First-principles data

* MgO(100) covered by Ta(100): r²SCAN+rVV10 with HSE06 band edges (remark: this method failed a lab check: a barrier's change between two metals on one substrate) n-type SBH 1.90 eV, p-type SBH 4.80 eV
* Ag(111)/B-type pentoxide-structured Ta₂O₅(110): r²SCAN+rVV10 with HSE06 band edges n-type SBH 1.98 eV
* a-Be₀.₈Al₀.₂O₁.₁/ML MoS₂ stack: r²SCAN with hybrid band edges (remark: a learned potential made the glass; this method failed its lab check) ΔEc (Be₀.₈Al₀.₂O₁.₁ relative to MoS₂) 3.667 eV, ΔEv (MoS₂ relative to Be₀.₈Al₀.₂O₁.₁) 2.246 eV
* ZrSe₂(0001) covered by RuO₂(110): r²SCAN+rVV10 with HSE06 band edges (remark: this method failed a lab check: a barrier's change between two metals on one substrate) n-type SBH 0.37 eV, p-type SBH 0.48 eV
* Cu(111)/In₂O₃(11−20) (corundum type): r²SCAN+rVV10 with HSE06 band edges n-type SBH -0.46 eV
* BaTe(100) covered by VH₂(111): r²SCAN+rVV10 with HSE06 band edges (remark: this method failed a lab check: a barrier's change between two metals on one substrate) n-type SBH 0.883 eV, p-type SBH 1.16 eV
* Ca/InAs(110) metal-semiconductor junction: r²SCAN with HSE06 band edges (remark: this method failed a lab check: a barrier's change between two contacts on one III–V crystal; this method failed a lab check: a barrier's change between two nitrides or other such compounds on Si or Ge) n-type SBH -0.352 eV, p-type SBH 0.601 eV
* V₂C/GaP(110) metal-semiconductor junction: r²SCAN with HSE06 band edges (remark: this method failed its lab check) n-type SBH 1.15 eV, p-type SBH 1.08 eV
* Ag(001) on CdF2(111) (fluorite structure): r²SCAN+rVV10 with HSE06 band edges n-type SBH 0.41 eV
* Pt3Sn(111) on Al2O3(100) (β-gallia structure): r²SCAN+rVV10 with HSE06 band edges n-type SBH 3.56 eV
* W(110)/X1 oxyorthosilicate-structured La₂SiO₅(100): r²SCAN+rVV10 with HSE06 band edges n-type SBH 2.28 eV
* NbSn₂/GaN(000-1) metal-semiconductor junction: r²SCAN with HSE06 band edges (remark: this method failed its lab check) n-type SBH 2.19 eV, p-type SBH 0.96 eV